Simulation summary

crystal; symmetry; system; theory; remark; result; experimental value
W2RuCu; I4/mmm; -; revPBE; doubtful: it includes the strain energy of another functional's geometry; formation enthalpy 0.28 eV/atom; -
HfTa3C4; Pm-3m; -; DFT-PBE; -; cell volume per atom 11.5 Å^3/atom; -
NbWGe4; P4/mmm; -; DFT-PBEsol; -; bulk resistivity at room temperature 18.7 μΩ-cm; -
CaHF; F-43m; -; DFT-PBE; -; calculated lowest direct band-gap energy E_dir 5.078 eV; -
FeSeS; P213; -; DFT (r2SCAN); -; "ρ_calc 6.35 g cm⁻³; E_coh 3.75 eV/atom"; -
MgMnS2; Pbcn; -; DFT (r2SCAN); -; "ρ_calc 3.40 g cm⁻³; energy above the lowest-energy combination of other phases 49 meV atom⁻¹; E_coh 4.06 eV/atom"; -
KFeTi2O6; Immm; -; DFT (r2SCAN); -; total magnetic moment per atom 0.00 μ_B/atom; -
MnFe2N; I4/mmm; -; DFT (r2SCAN); -; "highest magnetic moment on any atom 3.28 Bohr magnetons; Js 0.51 T; absolute spin polarisation at the Fermi level 28 %; magnetic energy difference ΔE = E_other − EFM (lowest-energy other order) -54 meV per magnetic atom"; -
AgBi3S5; P63/mcm; -; r²SCAN+D4; -; ρ_calc 7.53 g cm⁻³; AgBi3S5 (pavonite, C2/m): density = 6.8 g/cm³ (synthetic)
CoAgAl3; P3m1; -; DFT (r2SCAN); -; calculated band gap Eg 0.00 eV; -
Sc2InN3; P-3m1; C atom occupying a N lattice site (C_N) (next to 3 In and 3 Sc), 1 out of 12; DFT-PBEsol; -; ΔE_sub 3.62 eV; -
Rh3Sn; P4/mmm; -; DFT-PBE; -; formation enthalpy -0.26 eV/atom; -
HgZnSSe; R3m; -; Stillinger-Weber (force field); -; lowest zone-centre optic mode frequency (negative when imaginary) 74.97 cm-1; -
Ru2PtNi; P-6m2; -; DFT-PBEsol; -; lowest zone-centre optic mode frequency (negative when imaginary) 111.0 cm-1; -
Ti2CrN3; P-3m1; Mo atom occupying a Ti lattice site (Mo_Ti), 1 out of 8; DFT-PBEsol; -; "length of lattice vector a 2.977 Å; unit-cell parameter c 7.094 Å; average bond length at the dopant site (6 nearest neighbors) 2.142 Å; change in average atomic volume 0.969 %"; -
LaSe; Fm-3m; cell parameters taken from LaSb; DFT-PBEsol; -; "λe-ph 0.686; electronic MFP λe (T = 300 K) 2.856 nm"; -
ThIrBr; P4/nmm; -; r²SCAN+rVV10; -; formation enthalpy -1.27 eV/atom; -
alpha-PbSnF4; P4/nmm; -; DFT (r2SCAN); -; "ρ_calc 6.84 g cm⁻³; E_coh 4.09 eV/atom"; density = 6.57 g/cm³ (tetragonal, X-ray density)
SrInGe; Pnma; -; r²SCAN+rVV10; -; total magnetic moment per atom 0.00 μ_B/atom; -
LaSi2Ge2; P-3m1; cell parameters taken from LaAl2Ge2; DFT-PBEsol; -; "avg. NN distance rNN 2.639 Å; mean distance d_avg of the 4 nearest atoms from the Si site 2.512 Å"; -
Zr2O(PO4)2; I4/m; -; DFT (r2SCAN); -; total magnetic moment per atom 0.00 μ_B/atom; -
Ti2Si2N5; R-3m; -; r²SCAN+rVV10; -; cell volume per atom 10.0 Å^3/atom; -
CoPS; Pmn21; -; DFT (r2SCAN); -; cell volume per atom 13.4 Å^3/atom; -
MnV3O6; P1; -; r²SCAN+U; -; cell volume per atom 10.3 Å^3/atom; -